Calculated properties

| formula | space group | theory | average energy of the polar longitudinal-optic modes [meV] |
|---|---|---|---|
| NaLaSe2 | #166 | r2SCAN+rVV10 and r2SCAN | 26 |
| NaDySe2 | #166 | r2SCAN+rVV10 and r2SCAN | 27 |